Simulation summary

formula, symmetry, case, functional, result
KSbTe2, "R-3m, #166", "temperature: 600, bands: hse06, doping: 20", r2SCAN's bands fitted to HSE06's (with spin-orbit coupling), "bandgap of the input band structure (HSE06 with spin-orbit coupling, negative if the bands overlap) 1.00 eV"
MgNb4SiSn2, "I4/mcm, #140", -, r²SCAN, cell volume per atom 18.2 Å^3/atom